Simulation summary

r²SCAN predicts that CrGeHf [P-62m] has a unit cell volume (Z = 3) of 147.5 Å³. r²SCAN gives GaAlInP3 [P3m1] a unit cell volume of 132.7 Å³ and a number of atoms in the cell of 6. r²SCAN predicts that Cu2NaPSe4 [I-42m] has a unit cell volume of 357.8 Å³ and a number of formula units Z of 2. r²SCAN gives ordered ZnS0.25Te0.75 [P-43m] a unit cell volume of 209.0 Å³, a number of atoms in the cell of 8 and a volume per atom of 26.13 Å³. PBEsol gives BaFe2O6Zr [P4/mmm] a unit cell volume (10 atoms) of 104.9 Å³ and a volume per atom of 10.49 Å³. r2SCAN+D3(BJ) predicts that tin arsenide (SnAs) [C2/m] has a unit cell volume (24 atoms) of 668.9 Å³ and a volume per atom of 27.87 Å³. PET-MAD-S 1.6 (machine-learned potential) predicts that As2GaIn3PSb [Cm] has a unit cell volume of 444.0 Å³ and a number of atoms in the cell of 16. r²SCAN predicts that C2Hf2NTa [P6_3mc] has a unit cell volume (24 atoms) of 281.0 Å³. PET-OMat-S (machine-learned potential) predicts that Sr7CaIn2Bi2 [Fmm2] has a unit cell volume of 1941 Å³ and a number of formula units Z of 4. r²SCAN gives FNSn2Sr6 [Fm-3m] a unit cell volume of 1137 Å³, a number of formula units Z of 4 and a volume per atom of 28.42 Å³. r²SCAN predicts that Al2NbO8Sb [Cm] has a unit cell volume (24 atoms) of 281.9 Å³. r2SCAN+D4 predicts that H2S3Si2 [P-42_1c] has a unit cell volume of 519.4 Å³ and a number of formula units Z of 4.